Calculated properties

| Compound | Space group | Case | Functional | Theoretical lowest direct band-gap energy E_dir [eV] |
|---|---|---|---|---|
| Ba2Nb2O7 | C2/m | +3% uniaxial strain along [010], other dimensions held | mBEEF | 4.896 |